r2SCAN gives MnCo2Pt8 in C2/m, #12 a magnetic moment at the Mn site of 4.06 Bohr magnetons and a magnetic moment at the Co site of 2.28 Bohr magnetons.